Computed values

Within r2SCAN+rVV10 with HSE06 band edges, the orthorhombic HfGeTe<sub>4</sub>(010)/cubic BN(110) interface is found to have a valence band offset ΔE<sub>v</sub> (positive if lower in BN) of 3.08 eV and a conduction band offset ΔE<sub>c</sub> (positive if lower in BN) of -2.06 eV.

R-3m RbHoSe2(10-14) on Fm-3m Mg2Si(110) was studied in r2SCAN+rVV10 with HSE06 band edges (remark: 4f levels left out), where its valence band offset ΔE<sub>v</sub> (positive if lower in Mg<sub>2</sub>Si) equals -2.04 eV and its conduction band offset ΔE<sub>c</sub> (positive if lower in Mg<sub>2</sub>Si) equals -0.02 eV.

I41/a CaZnF4(001) on Fd-3m Gd2Ti2O7(100) was studied in r2SCAN+rVV10 with HSE06 band edges (remark: 4f levels left out), where its valence band offset ΔE<sub>v</sub> (positive if lower in Gd<sub>2</sub>Ti<sub>2</sub>O<sub>7</sub>) equals -3.30 eV and its conduction band offset ΔE<sub>c</sub> (positive if lower in Gd<sub>2</sub>Ti<sub>2</sub>O<sub>7</sub>) equals 0.0292 eV.

Within r2SCAN+rVV10 with HSE06 band edges, the tetragonal Ca<sub>4</sub>As<sub>2</sub>O(103)/cubic AlAs(110) interface is found to have a valence band offset ΔE<sub>v</sub> (positive if lower in AlAs) of 0.399 eV and a conduction band offset ΔE<sub>c</sub> (positive if lower in AlAs) of 0.278 eV.

the hexagonal WS<sub>2</sub>(0001)/cubic Si(110) interface, fit 3 was studied in r2SCAN+rVV10 with HSE06 band edges, where its valence band offset ΔE<sub>v</sub> (positive if lower in Si) equals 0.100 eV and its conduction band offset ΔE<sub>c</sub> (positive if lower in Si) equals 0.488 eV.

the monoclinic SrBi<sub>2</sub>O<sub>4</sub>(100)/trigonal SiO<sub>2</sub>(01-11) interface was studied in r2SCAN+rVV10 with HSE06 band edges, where its valence band offset ΔE<sub>v</sub> (positive if lower in SiO<sub>2</sub>) equals 2.95 eV and its conduction band offset ΔE<sub>c</sub> (positive if lower in SiO<sub>2</sub>) equals -1.38 eV.

the β-SiB<sub>3</sub>(110)/cubic ZrO<sub>2</sub>(111) interface was studied in r2SCAN+rVV10 with HSE06 band edges, where its valence band offset ΔE<sub>v</sub> (positive if lower in ZrO<sub>2</sub>) equals 3.06 eV and its conduction band offset ΔE<sub>c</sub> (positive if lower in ZrO<sub>2</sub>) equals 0.255 eV.

the tetragonal AlGaAs<sub>2</sub>(112) [zincblende (110)]/cubic SiGe(110) interface, fit 2 was studied in DFT-HSE06 (remark: not checked against measurements), where its valence band offset ΔE<sub>v</sub> (positive if lower in SiGe) equals -0.60 eV and its conduction band offset ΔE<sub>c</sub> (positive if lower in SiGe) equals 0.14 eV.

the hexagonal InN(10-10)/tetragonal TmOI(001) interface was studied in r2SCAN+rVV10 with HSE06 band edges (remark: 4f levels left out), where its valence band offset ΔE<sub>v</sub> (positive if lower in TmOI) equals 1.28 eV and its conduction band offset ΔE<sub>c</sub> (positive if lower in TmOI) equals -2.05 eV.

the monoclinic ScNbO<sub>4</sub>(11-1)/monoclinic HfO<sub>2</sub>(11-1) interface was studied in r2SCAN+rVV10 with HSE06 band edges, where its valence band offset ΔE<sub>v</sub> (positive if lower in HfO<sub>2</sub>) equals -0.47 eV and its conduction band offset ΔE<sub>c</sub> (positive if lower in HfO<sub>2</sub>) equals -1.00 eV.

the γ-Li<sub>3</sub>PO<sub>4</sub>(101)/orthorhombic AlInN<sub>2</sub>(010) [wurtzite (10-10)] interface was studied in r2SCAN+rVV10 with HSE06 band edges, where its valence band offset ΔE<sub>v</sub> (positive if lower in AlInN<sub>2</sub>) equals -2.50 eV and its conduction band offset ΔE<sub>c</sub> (positive if lower in AlInN<sub>2</sub>) equals 2.95 eV.

Within r2SCAN+rVV10 with HSE06 band edges, the cubic AlAs(110)/anti-Ruddlesden–Popper Ca<sub>4</sub>Bi<sub>2</sub>O(001) interface is found to have a valence band offset ΔE<sub>v</sub> (positive if lower in Ca<sub>4</sub>Bi<sub>2</sub>O) of -1.37 eV and a conduction band offset ΔE<sub>c</sub> (positive if lower in Ca<sub>4</sub>Bi<sub>2</sub>O) of -0.32 eV.

Within r2SCAN+rVV10 with HSE06 band edges, the cubic Ge(110)/trigonal Se(10-10) interface is found to have a valence band offset ΔE<sub>v</sub> (positive if lower in Se) of 0.38 eV and a conduction band offset ΔE<sub>c</sub> (positive if lower in Se) of -0.52 eV.

Within r2SCAN+rVV10 with HSE06 band edges, the trigonal CaCd<sub>2</sub>Sb<sub>2</sub>(0001)/hexagonal BaAgP(0001) interface is found to have a valence band offset ΔE<sub>v</sub> (positive if lower in BaAgP) of -0.48 eV and a conduction band offset ΔE<sub>c</sub> (positive if lower in BaAgP) of -0.64 eV.

Within r2SCAN+rVV10 with dielectric-dependent hybrid r2SCAN band edges, the cubic GaP(110)/tetragonal Si<sub>3</sub>Ge(112) [diamond structure (110)] interface, fit 3 (remark: this method missed its lab check) is found to have a valence band offset ΔE<sub>v</sub> (positive if lower in Si<sub>3</sub>Ge) of -0.72 eV and a conduction band offset ΔE<sub>c</sub> (positive if lower in Si<sub>3</sub>Ge) of 0.78 eV.

the rhombohedral CdCN<sub>2</sub>(01-12)/rhombohedral AgScO<sub>2</sub>(0001) interface was studied in r2SCAN+rVV10 with HSE06 band edges, where its valence band offset ΔE<sub>v</sub> (positive if lower in AgScO<sub>2</sub>) equals -1.80 eV and its conduction band offset ΔE<sub>c</sub> (positive if lower in AgScO<sub>2</sub>) equals -1.72 eV.

the tetragonal La<sub>2</sub>Pd<sub>2</sub>O<sub>5</sub>(100)/tetragonal Sr<sub>3</sub>SiO<sub>5</sub>(100) interface was studied in r2SCAN+rVV10 with HSE06 band edges, where its valence band offset ΔE<sub>v</sub> (positive if lower in Sr<sub>3</sub>SiO<sub>5</sub>) equals 0.44 eV and its conduction band offset ΔE<sub>c</sub> (positive if lower in Sr<sub>3</sub>SiO<sub>5</sub>) equals -2.32 eV.

Within r2SCAN+rVV10 with HSE06 band edges, the hexagonal InGaO<sub>3</sub>(0001)/orthorhombic Si<sub>2</sub>N<sub>2</sub>O(100) interface is found to have a valence band offset ΔE<sub>v</sub> (positive if lower in Si<sub>2</sub>N<sub>2</sub>O) of -1.38 eV and a conduction band offset ΔE<sub>c</sub> (positive if lower in Si<sub>2</sub>N<sub>2</sub>O) of -4.73 eV.

the TiO<sub>2</sub>(112) [I4<sub>1</sub>/amd]/cubic FeS<sub>2</sub>(100) interface was studied in r2SCAN+rVV10 with HSE06 band edges, where its valence band offset ΔE<sub>v</sub> (positive if lower in FeS<sub>2</sub>) equals -1.96 eV and its conduction band offset ΔE<sub>c</sub> (positive if lower in FeS<sub>2</sub>) equals -0.603 eV.

Within r2SCAN+rVV10 with HSE06 band edges, the monoclinic GeS<sub>2</sub>(001)/NaCl-type NaH(100) interface is found to have a valence band offset ΔE<sub>v</sub> (positive if lower in NaH) of -1.96 eV and a conduction band offset ΔE<sub>c</sub> (positive if lower in NaH) of -3.40 eV.

Within r2SCAN+rVV10 with HSE06 band edges, the hexagonal AlN(0001)B/cubic HfO<sub>2</sub>(111) interface, fit 2 is found to have a valence band offset ΔE<sub>v</sub> (positive if lower in HfO<sub>2</sub>) of 0.587 eV and a conduction band offset ΔE<sub>c</sub> (positive if lower in HfO<sub>2</sub>) of 0.799 eV.

Within r2SCAN+rVV10 with HSE06 band edges, the cubic Si(110)/rhombohedral LaAlO<sub>3</sub>(10-14) interface is found to have a valence band offset ΔE<sub>v</sub> (positive if lower in LaAlO<sub>3</sub>) of 4.47 eV and a conduction band offset ΔE<sub>c</sub> (positive if lower in LaAlO<sub>3</sub>) of 0.34 eV. Measurements on the interface of Si with LaAlO3 find a valence band offset of 3.2 eV (in size, film, XPS). Measurements on the interface of Si with LaAlO3 (amorphous) find a conduction band offset of 1.8 eV (LaAlO3's edge is the higher, derived from valence band offset with 6.2 eV gap).

the cubic PbTiO<sub>3</sub>(100)/rhombohedral YOF(0001) interface was studied in r2SCAN+rVV10 with HSE06 band edges, where its valence band offset ΔE<sub>v</sub> (positive if lower in YOF) equals 1.22 eV and its conduction band offset ΔE<sub>c</sub> (positive if lower in YOF) equals -2.74 eV.

Within r2SCAN+rVV10 with HSE06 band edges, I-42d ZnGeAs2(110) on I-42d CdSiAs2(110) (remark: not checked against measurements) is found to have a valence band offset ΔE<sub>v</sub> (positive if lower in CdSiAs<sub>2</sub>) of 0.32 eV and a conduction band offset ΔE<sub>c</sub> (positive if lower in CdSiAs<sub>2</sub>) of -0.12 eV.

Within r2SCAN+rVV10 with HSE06 band edges, the orthorhombic InVO<sub>4</sub>(010)/cubic CaF<sub>2</sub>(111) interface is found to have a valence band offset ΔE<sub>v</sub> (positive if lower in CaF<sub>2</sub>) of 1.01 eV and a conduction band offset ΔE<sub>c</sub> (positive if lower in CaF<sub>2</sub>) of -3.84 eV.

Within r2SCAN+rVV10 with HSE06 band edges, the wurtzite-stannite Cu<sub>2</sub>ZnSiS<sub>4</sub>(010)/tetragonal AuI(001) interface is found to have a valence band offset ΔE<sub>v</sub> (positive if lower in AuI) of -0.56 eV and a conduction band offset ΔE<sub>c</sub> (positive if lower in AuI) of 0.04 eV.

the kesterite Cu<sub>2</sub>ZnGeTe<sub>4</sub>(001)/P-AuBr(001) interface was studied in r2SCAN+rVV10 with HSE06 band edges, where its valence band offset ΔE<sub>v</sub> (positive if lower in AuBr) equals 0.755 eV and its conduction band offset ΔE<sub>c</sub> (positive if lower in AuBr) equals -1.36 eV.

the orthorhombic SiSe<sub>2</sub>(110)/orthorhombic Sr<sub>2</sub>Ta<sub>2</sub>O<sub>7</sub>(010) interface, fit 2 was studied in r2SCAN+rVV10 with HSE06 band edges, where its valence band offset ΔE<sub>v</sub> (positive if lower in Sr<sub>2</sub>Ta<sub>2</sub>O<sub>7</sub>) equals 0.889 eV and its conduction band offset ΔE<sub>c</sub> (positive if lower in Sr<sub>2</sub>Ta<sub>2</sub>O<sub>7</sub>) equals -0.811 eV.

Within r2SCAN+rVV10 with HSE06 band edges, the cubic BaO(100)/orthorhombic SrHfO<sub>3</sub>(010) interface is found to have a valence band offset ΔE<sub>v</sub> (positive if lower in SrHfO<sub>3</sub>) of 0.50 eV and a conduction band offset ΔE<sub>c</sub> (positive if lower in SrHfO<sub>3</sub>) of -2.02 eV.

the tetragonal BaSrTi<sub>2</sub>O<sub>6</sub>(110) [perovskite (100)]/orthorhombic CaZrO<sub>3</sub>(010) interface was studied in r2SCAN+rVV10 with HSE06 band edges, where its valence band offset ΔE<sub>v</sub> (positive if lower in CaZrO<sub>3</sub>) equals 0.49 eV and its conduction band offset ΔE<sub>c</sub> (positive if lower in CaZrO<sub>3</sub>) equals -1.84 eV.

Within r2SCAN+rVV10 with HSE06 band edges, the tetragonal K<sub>2</sub>MgH<sub>4</sub>(001)/C-type Lu<sub>2</sub>O<sub>3</sub>(110) interface is found to have a valence band offset ΔE<sub>v</sub> (positive if lower in Lu<sub>2</sub>O<sub>3</sub>) of 1.04 eV and a conduction band offset ΔE<sub>c</sub> (positive if lower in Lu<sub>2</sub>O<sub>3</sub>) of -0.0715 eV.

the rhombohedral RbSmS<sub>2</sub>(10-11)/tetragonal CuGaSe<sub>2</sub>(110) interface was studied in r2SCAN+rVV10 with HSE06 band edges (remark: 4f levels left out), where its valence band offset ΔE<sub>v</sub> (positive if lower in CuGaSe<sub>2</sub>) equals -1.06 eV and its conduction band offset ΔE<sub>c</sub> (positive if lower in CuGaSe<sub>2</sub>) equals 0.661 eV.